Calculated properties

monoclinic HfO2 (space group P21/c) by DFT (r2SCAN) => band edge's slope at 300 K (valence edge at a fixed lattice) 0.36 meV/K, band edge's zero point shift (valence edge at a fixed lattice) 260 meV, band edge's shift at 300 K (valence edge at a fixed lattice) 320 meV
3R-MoTe2 (space group R3m) by DFT (r2SCAN) => band edge's slope at 300 K (valence edge at a fixed lattice) 0.05 meV/K, band edge's zero point shift (valence edge at a fixed lattice) 8 meV, band edge's shift at 300 K (valence edge at a fixed lattice) 19 meV
wurtzite ZnS (space group P63mc) by DFT (r2SCAN) => band edge's slope at 300 K (valence edge at a fixed lattice) 0.18 meV/K, band edge's zero point shift (valence edge at a fixed lattice) 52 meV, band edge's shift at 300 K (valence edge at a fixed lattice) 88 meV
chalcopyrite GaCuS2 by DFT (r2SCAN) => band edge's slope at 300 K (conduction edge at a fixed lattice) -0.19 meV/K, band edge's zero point shift (conduction edge at a fixed lattice) -42 meV, band edge's shift at 300 K (conduction edge at a fixed lattice) -77 meV